Computed values

Calculations on Bi2O3 (space group #227) with SevenNet-l3i5+D3(BJ) (machine-learned potential) yield a cell volume V of 1395 Å³ and a number of atoms in the cell of 80.

With DFT (r2SCAN), we obtain for Y3Ni4Sn4 (space group #71) a cell volume V of 432.1 Å³ and a number of atoms in the cell of 22.

Calculations on CsCdN3O6 (space group #146) with DFT (PBEsol) yield a cell volume V (hexagonal axes, 33 atoms) of 482.7 Å³.

With DFT (PBEsol), we obtain for ZnIn2Se4 (space group #39) a cell volume V of 737.5 Å³ and a number of atoms in the cell of 28.

Calculations on ordered InOCl0.5Br0.5 (space group #25) with HSE06+D3(BJ) yield a cell volume V (6 atoms) of 119.2 Å³.

Calculations on ordered Ga0.25Al0.75N (space group #6) with DFT (LDA) yield a cell volume V of 83.73 Å³ and a number of atoms in the cell of 8.

With DFT (PBEsol), we obtain for Hg4Zn5CdS6Te4 (space group #8) a cell volume V of 1020 Å³ and a number of formula units Z of 2.

With hybrid DFT (HSE06), we obtain for NbBO4 (space group I41/amd) a cell volume V (Z = 4) of 210.7 Å³.